r2SCAN+rVV10 gives GaGeTe (R-3m, no. 166) a molar heat capacity at constant volume at 50 K of 27.3 J/(mol K), a molar heat capacity at constant volume at 100 K of 49.8 J/(mol K), a molar heat capacity at constant volume at 200 K of 66.3 J/(mol K), a molar heat capacity at constant volume at 298 K of 70.8 J/(mol K), a molar heat capacity at constant volume at 600 K of 73.8 J/(mol K) and a molar heat capacity at constant volume at 1000 K of 74.4 J/(mol K).
r2SCAN+DMFT at 600 K with a fixed double counting predicts that NbV4Ga3 (Im-3m, no. 229) (double counting: fixed, bands: r2scan, kelvin: 600) has a magnetic-ion share of the DMFT DOS at the gap edge where that share is smaller (0 if gapless or if a wide band sets the gap) of 0.00 % and an electronic heat capacity coefficient by DMFT of 43.2 mJ/(mol K²).
In experiments on SiO2 (alpha quartz, P3121) at ambient pressure, the standard entropy is 41.46 J/(mol K) (single crystal, 298.15 K). r2SCAN predicts that alpha-quartz SiO2 (under 4.5 GPa pressure) has a 298.15 K entropy of 39.27 J/(mol K).
r2SCAN predicts that KVO2(SeO4)·3H2O (P21) has a molar heat capacity at constant volume at 50 K of 58 J/(mol K), a molar heat capacity at constant volume at 100 K of 126 J/(mol K), a molar heat capacity at constant volume at 200 K of 214 J/(mol K), a molar heat capacity at constant volume at 298 K of 266 J/(mol K), a molar heat capacity at constant volume at 600 K of 344 J/(mol K) and a molar heat capacity at constant volume at 1000 K of 383 J/(mol K).
r2SCAN predicts that ZrTa14W (Cmmm, no. 65) has an energy above hull (E_hull) of 54 meV atom⁻¹, a cohesive energy of the solid of 7.78 eV/atom, a Fermi-level density of states of 1.26 per eV per atom, an unrenormalized Sommerfeld coefficient γ_0 of 47.7 mJ/(mol K²), a mass per unit volume of 16.08 g/cc and a DFT+SOC formation energy of 0.031 eV/atom.
r2SCAN predicts that Y3NiIn3Sn2 (P-62m, no. 189) has an energy above hull (E_hull) of 20 meV atom⁻¹, a cohesive energy of the solid of 4.05 eV/atom, a Fermi-level density of states of 0.46 per eV per atom, an unrenormalized Sommerfeld coefficient γ_0 of 9.63 mJ/(mol K²), a mass per unit volume of 7.03 g/cc and a DFT+SOC formation energy of -0.644 eV/atom.
r2SCAN+rVV10 gives CrGeTe3 (R-3, no. 148) a vibrational entropy at 50 K of 29.5 J/(mol K), a vibrational entropy at 100 K of 77.0 J/(mol K), a vibrational entropy at 200 K of 147.5 J/(mol K), a vibrational entropy at 298 K of 194.0 J/(mol K), a vibrational entropy at 600 K of 279.0 J/(mol K) and a vibrational entropy at 1000 K of 342.0 J/(mol K).
PBEsol+DMFT predicts that ordered Ta0.5Nb0.5W3 (P4/mmm, no. 123) (biaxially strained by +2% in the (001) plane) (remark: doubtful: the k-mesh, or the interpolation on it, may be too coarse) has a γ_el of 3.264 mJ/(mol K²).